Calculated properties

Formula, Theory, Interlayer distance at the interface [Å]
Tl(0001) on LiNbO3(11−20) (lithium niobate structure), r2SCAN+rVV10, 2.50
Pd(111) on LaInO3(100) (orthorhombic perovskite structure), r2SCAN+rVV10, 1.91